First-principles data

Within r2SCAN, orthorhombic AgHfB (Cmcm) is found to have an ε_2^inter(0.5 eV) of 18, an ε_2^inter(0.75 eV) of 15, an ε_2^inter(1 eV) of 17, an ε_2^inter(1.25 eV) of 19, an ε_2^inter(1.5 eV) of 22 and an ε_2^inter(2 eV) of 17. monoclinic SnSc6As2Se3 (C2/m) was studied in r2SCAN, where its ε_2^inter(0.5 eV) equals 12, its ε_2^inter(0.75 eV) equals 7.6, its ε_2^inter(1 eV) equals 7.8, its ε_2^inter(1.25 eV) equals 8.3, its ε_2^inter(1.5 eV) equals 9.5 and its ε_2^inter(2 eV) equals 10.